We ran DFT (r2SCAN) on Ti2TaNb in Cmcm and found that its ⟨V$_{Bader}$⟩(Ti) is 13.4 Å3, its ⟨V$_{Bader}$⟩(Ta) is 22.9 Å3 and its ⟨V$_{Bader}$⟩(Nb) is 21.1 Å3.